Within r2SCAN+rVV10, Cs2RbSb2Cl9 (P-3m1) is found to have a field gradient Vzz (Cs) of 0.47 ×10²¹ V/m², a field gradient's asymmetry (Cs) of 0.00, a quadrupole coupling size (Cs) of 0.039 MHz, a highest NQR line (Cs) of 0.008 MHz, a field gradient Vzz (Rb) of 0.092 ×10²¹ V/m² and a field gradient's asymmetry (Rb) of 0.00.